Computed values

| formula | symmetry | case | theory | remark | result |
|---|---|---|---|---|---|
| RbScO2 | R-3m | - | r2SCAN meta-GGA | - | maximum phonon wavenumber 601 cm⁻¹; highest zone-centre LO frequency 601 cm⁻¹; average phonon frequency 284 cm⁻¹; Debye temperature from the mean lattice vibrational frequency 545 K; largest frequency gap in the phonon band structure 0 cm⁻¹; zero-point vibrational energy 52.8 meV atom⁻¹ |
| YHf4Ru5 intermetallic | #123 | - | PET-OMAD-S (machine-learned potential) | - | bulk modulus B_0 174 GPa |
| Sr4LiHgPd8Sb6 | #121 | - | TM | doubtful: it includes the strain energy of another functional's geometry | ΔE_f -0.74 eV/atom |
| Ag2IBr | #122 | - | r²SCAN+rVV10 | - | electron effective mass 0.22 m₀ |
| LiSr2SiCl | #194 | - | r²SCAN+rVV10 | - | weighted surface energy of the Wulff shape 0.57 J m⁻²; percentage area of the main crystallographic form in the equilibrium habit 37 %; degree of flatness of the equilibrium particle shape 1.55; elongation of the Wulff shape 1; degree of sphericity of the equilibrium crystal habit 0.90; nanoparticle formation energy (size 5 nm) -1.055 eV/atom |
| Pd/GaN junction, Pd(001) on GaN(0001), with Se_N at the interface | - | 0.71×10¹⁴ per cm² | r2SCAN meta-GGA | the reference site may not be converged; an idealized interface; this method failed its lab check on Si and Ge | ΔE_seg (GaN bulk → interface) -2.15 eV |
| Ga4Al4TeSe7 | #156 | - | HSE06+D3(BJ) | without LO-TO splitting | maximum zone-center phonon frequency (no LO-TO splitting) 473 cm⁻¹ |
| ScTiRe4 | F-43m | - | SOGGA | - | V/N 16.3 Å³ per atom |
| 1L-WSe2/NbN (100) interface | - | - | r²SCAN+rVV10 | - | interfacial separation d_int 2.96 angstrom; WF of the contact 3.12 eV; E_vac(with sheet) − E_vac(without sheet) 0.722 eV |
| double perovskite Sr2MnTeO6 | #14 | - | HSE06 hybrid DFT | - | net magnetization 0.00 μB per atom |
| CaBi2O4 | Fdd2 | (010) surface, 6.0 Å film | DFT (PBEsol) | - | mean distance to the closest neighbouring atom 2.140 angstrom; extent of the slab's atomic coordinates along the surface normal 4.489 angstrom; minimum nearest-neighbour distance 2.096 angstrom |
| ZnGa4Sn intermetallic | #12 | 119Sn Mössbauer spectrum | r2SCAN meta-GGA | - | tin isomer shift referenced to SnO2 or CaSnO3 2.80 mm/s; ΔE_Q(Sn) -0.26 mm/s; tin electric field gradient (V_zz) 3.12 ×10²¹ V/m²; electric field gradient asymmetry η at the tin nucleus 0.30 |
| rubidium potassium cerium iodide RbK2CeI6 | #146 | - | HSE06 hybrid DFT | - | maximum absolute local magnetic moment on Ce (atomic-sphere integration) 1.01 μB |
| Ac2AsBr2 | R-3m | - | r²SCAN+rVV10 | - | Fermi-level density of states g(E_F) in the presence of SOC 0.31 per eV per atom |
| Zn2SbN3 (zinc antimony nitride) | #12 | - | r²SCAN+rVV10 | - | net magnetization 0.00 μB per atom |
| CuSe | P63mc | (0001) surface, slab: large | r2SCAN meta-GGA | - | energy of adsorption of COOH (r²SCAN meta-GGA) -0.94 eV; energy of adsorption of HCOO (r²SCAN meta-GGA) -0.11 eV; ΔE_ad(COOH) − ΔE_ad(HCOO) from DFT with r²SCAN -0.83 eV |
| Ni8N | Fm-3m | Co substituting for Ni (13-fold site), 1 in 32 | PET-OMat-S (machine-learned potential) | - | ΔE_sub 0.03 eV |
| Al4C2SeS | I-4 | Zn on Al's site | the study of a defect (r²SCAN, against HSE06's band edges) | - | energy of formation of the defect with the Fermi energy at the gap centre, in the growth limit that favours it 2.05 eV; ΔH_f of the defect at E_F = E_VBM + E_g/2 on its energetically preferred site, in its most favorable growth limit 2.05 eV |
| CaRh2PdB | P4/mmm | - | r2SCAN meta-GGA | - | saturation magnetisation μ_0M_s 0.082 T; degree of spin polarisation at the Fermi energy -51 % |
| platinum indium phosphide Pt8In2P | #123 | - | r2SCAN meta-GGA | - | bulk modulus B_0 223 GPa |
| InGaSn intermetallic | #107 | - | r2SCAN meta-GGA | elastically unstable | elastic stiffness C11 54.7 GPa; elastic stiffness C12 49.8 GPa; elastic stiffness C13 37.3 GPa; elastic stiffness C33 62.5 GPa; elastic stiffness C44 6.0 GPa; elastic stiffness C66 -0.6 GPa |
| Y6GeAs2Se3 | #12 | - | r2SCAN meta-GGA | - | real part of the dielectric constant at a wavelength of 633 nm 6.0; imaginary part of the relative permittivity at 633 nm 6.0 |
| Im-3m V(110) on P-3m1 HfSe2(0001) | - | - | r²SCAN+rVV10 with HSE06 band edges | this method failed a lab check: a barrier's change between two metals on one substrate | barrier height Φ_Bn 0.150 eV; barrier height Φ_Bp 0.849 eV |
| Mg7NiSi4O16 | P-1 | - | r²SCAN+U | - | elastic stiffness C11 333 GPa; elastic stiffness C12 76.7 GPa; elastic stiffness C13 73.7 GPa; elastic stiffness C22 239 GPa; elastic stiffness C23 75.8 GPa; elastic stiffness C33 207 GPa |